Calculated properties

RbAgTl2BrCl3 (space group Pm), on the lattice of RbKTl2BrCl3 by PBEsol → min. optical phonon freq. at Γ (imag. as negative) 18.89 cm-1, orientationally averaged electronic relative permittivity ε_r,∞ 3.662, polarization-averaged long-wavelength refractive index 1.914
Cs3Al2Sb3 (space group P21/m), aluminum monovacancy (V_Al) by r2SCAN+rVV10 with HSE06 band edges (remark: further charges may be stable) → free-to-bound emission linewidth at 300 K (hole capture in charge state 0) 0.33 eV